Computed values

## Hf2O8VZr in P-42m
PET-OMat-S (machine-learned potential) results
cell volume V (Z = 1): 131.3 Å³

## K4Nb4O17V2 in P3m1
r²SCAN results
cell volume V (27 atoms): 393.1 Å³
volume per atom: 14.56 Å³

## InAl2Sb3 in Imm2
r²SCAN results
cell volume V: 374.5 Å³
number of atoms in the cell: 12

## Mg3Ta4O12F2 in R-3m
r²SCAN results
cell volume V (hexagonal axes, Z = 3): 802.6 Å³
volume per atom: 12.74 Å³

## AgAs2CdLa in P3m1
r²SCAN results
cell volume V: 121.6 Å³
number of atoms in the cell: 5

## AgCoCuW in F-43m
MACE-MPA-0 (machine-learned potential) results
cell volume V: 224.6 Å³
number of formula units Z: 4
volume per atom: 14.04 Å³

## rubidium bromide in R3m
PET-MAD-S 1.6 (machine-learned potential) results
cell volume V (hexagonal axes): 498.7 Å³
number of formula units Z: 6
volume per atom: 41.56 Å³

## GdPaHf6O16 in P1
r²SCAN results
cell volume V: 291.1 Å³
number of formula units Z: 1
volume per atom: 12.13 Å³

## AlGaN2 in R-3m
GGA-PBEsol results
cell volume V (hexagonal axes): 106.2 Å³
number of atoms in the cell: 12

## C2GePb2 in R3m
rev-vdW-DF2 results
cell volume V (hexagonal axes, 30 atoms): 573.3 Å³

## F5Li2Pd in P-1
r²SCAN results
cell volume V (Z = 2): 183.8 Å³

## CsF6SnTl in P3m1
GGA-PBE results
cell volume V: 194.7 Å³
number of formula units Z: 1